Simulation summary

1. Hg2OTe [I-42d, tetragonal]: r2SCAN meta-GGA volume of the conventional unit cell (Z = 4) 399.1 Å³
2. AlAs: SCAN volume of the conventional unit cell (8 atoms) 182.3 Å³
3. V2CAsP [P2/m, monoclinic]: r2SCAN+D3(BJ) volume of the conventional unit cell (10 atoms) 121.2 Å³, volume per atom 12.12 Å³
4. SrCu2O3 [Cmmm, orthorhombic]: vdW-DF-C09 volume of the conventional unit cell 157.2 Å³, number of formula units Z 2
5. Be3CdS4 [P-43m]: r2SCAN meta-GGA volume of the conventional unit cell 135.8 Å³, number of formula units Z 1
6. V6RuCo [Pm-3, cubic]: optB86b-vdW volume of the conventional unit cell 102.7 Å³, number of formula units Z 1, volume per atom 12.84 Å³
7. SnO2 [R32]: DFT (PBE) volume of the conventional unit cell (hexagonal axes) 723.6 Å³, number of atoms in the cell 27
8. Cs2CaZn2SeS3 [Cm, monoclinic]: vdW-DF-C09 volume of the conventional unit cell 464.5 Å³, number of formula units Z 2, volume per atom 25.80 Å³
9. ZrSiC2 [R3m]: PET-OMat-S (machine-learned potential) volume of the conventional unit cell (hexagonal axes) 162.6 Å³, number of formula units Z 3, volume per atom 13.55 Å³
10. Al5InP6 [P31m, trigonal]: PET-OMAD-S (machine-learned potential) volume of the conventional unit cell 254.4 Å³, number of formula units Z 1
11. Mn2GaC MAX phase [P63/mmc]: r2SCAN meta-GGA volume of the conventional unit cell 90.32 Å³, number of atoms in the cell 8
12. Pr2C2H [C2/c, monoclinic]: r2SCAN meta-GGA volume of the conventional unit cell (20 atoms) 366.2 Å³, volume per atom 18.31 Å³